First-principles data

When rhombohedral Bi₂Sn₅I₁₀ (space group R-3m) is calculated with r2SCAN+rVV10, the density is 5.54 g/cm³.
When tetragonal Rb₂Y₉Se₉ (space group I4/mmm) is calculated with r2SCAN, the density is 4.86 g/cm³, the energy above competing phases is 53 meV/atom and the cohesive energy is 4.83 eV/atom.
When tetragonal NaMn₂CuAs₂ (space group I4₁md) is calculated with r2SCAN, the density is 5.07 g/cm³ and the cohesive energy is 3.32 eV/atom.
We ran r2SCAN+D4 on rhombohedral Ga₄GeSiS₄ (space group R3m) and found that its density is 3.89 g/cm³.
When spinel cadmium gallate (space group Fd-3m) is calculated with r2SCAN, the density is 6.57 g/cm³, the energy above competing phases is -12 meV/atom and the cohesive energy is 4.45 eV/atom. As measured, it has a density of 6.62 g/cm³ (spinel, X-ray density).
We ran r2SCAN on hexagonal NaBaP (space group P-62m) and found that its density is 3.72 g/cm³, its energy above competing phases is -82 meV/atom and its cohesive energy is 3.15 eV/atom.
When CaSnF4 (space group P4/nmm) is calculated with r2SCAN+rVV10, the density is 4.52 g/cm³, the energy above competing phases is 91 meV/atom and the cohesive energy is 4.82 eV/atom.
We ran r2SCAN on orthorhombic TiGeSi (space group Cmcm) and found that its density is 5.43 g/cm³, its energy above competing phases is 56 meV/atom, its cohesive energy is 4.89 eV/atom and its states at Fermi level is 0.23 per eV per atom.